Mg3Ni3MnO8 (R-3m); r²SCAN+U; rms displacement at 298 K (Mg, c): 0.074 Å; rms displacement at 298 K (Mg, perpendicular to c): 0.064 Å; rms displacement at 298 K (Ni, c): 0.057 Å; rms displacement at 298 K (Ni, perpendicular to c): 0.063 Å; rms displacement at 298 K (Mn, c): 0.051 Å; rms displacement at 298 K (Mn, perpendicular to c): 0.051 Å
C<sub>11</sub>H<sub>12</sub>ClN<sub>3</sub>O (P-1, triclinic); r²SCAN+rVV10; bulk modulus: 15 GPa
Y<sub>6</sub>SnP<sub>2</sub>S<sub>3</sub> (C2/m, monoclinic); r2SCAN meta-GGA; states at the Fermi level: 0.29 per eV per atom
tantalum magnesium aluminum oxide glass (Ta<sub>0.57</sub>Mg<sub>0.33</sub>Al<sub>0.1</sub>O<sub>1.905</sub>); r²SCAN+rVV10 (remark: a learned potential made the glass); density: 6.473 g/cm³; Young's modulus: 102.176 GPa; mean coordination of the cations: 5.379; mean bond length: 1.978 Å; formation energy: -3.053 eV/atom